At the revPBE level, Zn2SSe (Pmn21) shows a unit cell volume of 184.9 Å³, a number of formula units Z of 2 and a volume per atom of 23.12 Å³.
According to DFT-r2SCAN, LiZr3TaN6 (Ia-3) has a conventional cell volume of 1045 Å³ and a number of atoms in the cell of 88.
According to SevenNet-0 (machine-learned potential), Ge2MgSe2Te (Immm) has a unit cell volume (Z = 2) of 289.2 Å³ and a volume per atom of 24.10 Å³.
At the DFT (LDA) level, HgZnSn2Sb4 (I-4) shows a unit cell volume of 515.4 Å³ and a number of formula units Z of 2.
At the r2SCAN+rVV10 level, WAl2As4 (P63/mmc) shows a conventional cell volume (Z = 2) of 297.6 Å³.
According to PET-OMat-S (machine-learned potential), AgCuIn2Se4 (I-4) has a cell volume V (16 atoms) of 433.7 Å³.
At the N12 level, Fe2Sb (P4/nmm) shows a volume of the conventional unit cell (Z = 2) of 87.05 Å³.
According to DFT-PBEsol, Cd2Ge (Fm-3m) has a volume of the unit cell (12 atoms) of 271.9 Å³ and a volume per atom of 22.66 Å³.
At the DFT-r2SCAN level, U3O8 (P-31m) shows a cell volume of 149.2 Å³ and a number of atoms in the cell of 11.
According to r2SCANh, Li6Mg7HfP8 (F-43m) has a volume of the unit cell (Z = 4) of 1714 Å³.
At the r2SCAN+U level, CaVSi2O6 (C2/c) shows a unit cell volume (Z = 4) of 452.4 Å³.
According to DFT-r2SCAN, Sc3CuZn3 (Imm2) has a cell volume V of 250.9 Å³ and a number of formula units Z of 2.